Calculated properties

## LiGaAl2O5 [Ima2]
a learned potential, harmonic, on a structure that the potential relaxed and DFT didn't results
first phononic band gap edge ratio from a machine-learned interatomic potential (upper/lower, 1 when there is no gap): 1.04
zero-point energy from a machine-learned potential: 84.2 meV per atom
vibrational entropy at 298 K by a learned potential: 129.6 J/(mol K)

## Au5Zn8
r²SCAN results
volume change on formation from the elements: -0.955 %
formation enthalpy ΔH<sub>f</sub>: -230 kJ/mol
energy relative to the lowest-energy decomposition products: 22 kJ/mol
modulus of elasticity: 145 GPa
B: 127 GPa
G: 55 GPa